Computed values

Compound, Symmetry, Functional, Result
TaAs2, P6222, PBE, cell volume (9 atoms) 153.2 Å³
Sr4Ti5O14, C2/m, r²SCAN+U, cell volume 546.9 Å³; number of formula units Z 2
KGaS2, I-42d, PBE, cell volume 420.6 Å³; number of formula units Z 4
KGaBr4, P212121, r²SCAN+rVV10, cell volume 808.6 Å³; number of formula units Z 4
ordered HfAl0.5Ga2.5, Cmmm, r2SCAN, cell volume (16 atoms) 267.4 Å³
FeSnF6, P-1, r²SCAN+U, cell volume 109.9 Å³; number of formula units Z 1
half-Heusler NbIrSn, -, r2SCAN, cell volume (12 atoms) 238.6 Å³; volume per atom 19.88 Å³
InTe, Fm-3m, PBE, cell volume (Z = 4) 247.1 Å³